r2SCAN meta-GGA run on CrMo17N36 (space group R3m) finished: density = 7.18 g/cm3, E_hull (compound itself excluded from the hull) = 62 meV/atom, atomization energy per atom = 5.42 eV atom⁻¹
r2SCAN meta-GGA run on Y6C3TeS2 (space group C2/m) finished: ε2 at 3 eV excluding the intraband (Drude) term = 4.9, ε2 at 5 eV excluding the intraband (Drude) term = 8.2
r2SCAN+rVV10 run on Pt2SeS (space group P42/mcm) (remark: with spin-orbit coupling) finished: E_hull (compound itself excluded from the hull) = 42 meV/atom
r2SCAN meta-GGA run on Li4Be3(PO4)3Br (space group P-43n) finished: zz component of the Li electric-field-gradient tensor in its principal axis system = 0.041 ×10²¹ V/m², (Vxx − Vyy)/Vzz at the Li site = 0.00, absolute value of eQV_zz/h at the lithium nucleus = 0.040 MHz, highest NQR transition frequency for Li = 0.020 MHz, zz component of the Be electric-field-gradient tensor in its principal axis system = -0.068 ×10²¹ V/m², (Vxx − Vyy)/Vzz at the Be site = 0.00
r2SCAN meta-GGA run on Ag2HgSiSe2S2 (space group Fmm2) finished: largest phonon frequency in the Brillouin zone = 511 cm-1, maximum ωLO(Γ) = 511 cm-1, mean vibrational frequency = 168 cm-1, TD derived from the average phonon frequency = 323 K, maximum phonon gap = 70 cm-1, phonon zero-point energy EZP = 31.3 meV/atom
PBEsol+DMFT at 600 K with U = 5.6 eV, J = 0.1 eV and a fixed double counting, paramagnetic run on Fe5Co6Si (space group Immm), u: 5.6, j: 0.1, double counting: fixed, bands: pbesol, kelvin: 600 finished: charge gap of the paramagnetic DMFT solution = 0.0 eV, DMFT mass renormalization = 1.60, electronic specific heat coefficient γ per formula unit from dynamical mean-field theory = 176.9 mJ/(mol K²), maximum persistent local moment μ_loc (one Cartesian component, paramagnetic DMFT) = 0.54 Bohr magnetons, largest DMFT instantaneous local moment m_inst along the spin quantisation axis = 1.59 Bohr magnetons
PET-OMat-S (machine-learned potential) run on La4Co3IrGe4 (space group I-42m) finished: bulk modulus B = 48 GPa
r2SCAN+rVV10 run on caesium antimony bromide (space group P-3m1) finished: splitting of the top two valence bands = 1.29 eV
r2SCAN meta-GGA run on LaYNi2Si4 (space group Amm2) finished: ε2 at 3 eV excluding the intraband (Drude) term = 13, ε2 at 5 eV excluding the intraband (Drude) term = 10
r2SCAN meta-GGA run on MgZr(SO4)3 (space group R3c) finished: zz component of the Mg electric-field-gradient tensor in its principal axis system = 0.083 ×10²¹ V/m², (Vxx − Vyy)/Vzz at the Mg site = 0.00, absolute value of eQV_zz/h at the magnesium nucleus = 0.401 MHz, highest NQR transition frequency for Mg = 0.120 MHz, zz component of the Zr electric-field-gradient tensor in its principal axis system = 1.79 ×10²¹ V/m², (Vxx − Vyy)/Vzz at the Zr site = 0.00
HSE06 hybrid DFT run on Fe2PdBr8 (space group C2/m) finished: maximum absolute local magnetic moment on Fe (atomic-sphere integration) = 3.88 Bohr magnetons, maximum absolute local magnetic moment on Br (atomic-sphere integration) = 0.18 Bohr magnetons
r2SCAN meta-GGA run on Sb6S2Te7 (space group C2/m), iodine replacing tellurium (site 2 of 4), 1 out of 21 finished: length of lattice vector a = 21.44 Å, b = 4.289 Å, c = 14.26 Å, mean dopant-site bond length (CN = 6) = 3.345 Å, relative change in volume per atom = 1.520 %
r2SCAN meta-GGA run on Ni6CuSn (space group P-6m2) finished: normalized volume derivative of the magnetic moment, (V/M)(dM/dV) = 1.96, incompressibility K = 186 GPa
r2SCAN+rVV10 with HSE06 band edges run on chalcopyrite MgGeAs2 (100)/rhombohedral MgCN2 (01-12) junction finished: valence-band offset (MgGeAs2 minus MgCN2) = 1.89 eV, conduction-band offset (MgGeAs2 minus MgCN2) = -1.63 eV
DFT (PBEsol) run on BaCaAg2As2 (space group P-3m1), +2% biaxial strain in the (11-20) plane, other dimensions held finished: lowest zone-center optical phonon frequency (negative if imaginary) = 34.48 cm-1
r2SCAN meta-GGA run on CuAlTeSe (space group Cc) (remark: signs depend on the cell's orientation) finished: piezoelectric coefficient d11 = -0.7 pC/N, piezoelectric coefficient d12 = 0.2 pC/N, piezoelectric coefficient d13 = 0.6 pC/N, piezoelectric coefficient d15 = 0.1 pC/N, piezoelectric coefficient d24 = 0.1 pC/N, piezoelectric coefficient d26 = -0.1 pC/N